Task: estimate the r²SCAN result for TiZrSnC (space group P63mc, no. 186).
Answer: phonon contribution to the basal-plane electrical resistivity at 300 K 13.12 μΩ-cm, phonon contribution to the c-axis resistivity at 300 K 30.40 μΩ-cm, λ 0.313 and electron mean free path λ (300 K) 9.134 nm

Task: estimate the r²SCAN result for BaZnGe3 (space group I4mm).
Answer: phonon contribution to the basal-plane electrical resistivity at 300 K 13.87 μΩ-cm, phonon contribution to the c-axis resistivity at 300 K 167.8 μΩ-cm, λ 0.588 and electron mean free path λ (300 K) 7.309 nm

Q: What does PBEsol give for rock-salt ZrN (space group Fm-3m) (-2.4% uniaxial strain along [001])?
A: The phonon contribution to the basal-plane electrical resistivity at 300 K is 11.78 μΩ-cm, the phonon contribution to the c-axis resistivity at 300 K is 8.925 μΩ-cm, the λ is 0.684 and the electron mean free path λ (300 K) is 6.338 nm.
Experiment gives unstrained ZrN (Fm-3m) an electron–phonon coupling constant of 0.67. Experiment gives unstrained ZrN (fcc, Fm-3m) a resistivity of 21 μΩ cm. Experiment gives unstrained ZrN (rock-salt, Fm-3m) a resistivity of 13.6 μΩ cm (bulk, approximate).

Q: What does r²SCAN give for LaTa2Ge2 (space group I4/mmm, no. 139)?
A: The phonon contribution to the basal-plane electrical resistivity at 300 K is 11.85 μΩ-cm, the phonon contribution to the c-axis resistivity at 300 K is 49.04 μΩ-cm, the λ is 0.180 and the electron mean free path λ (300 K) is 14.48 nm.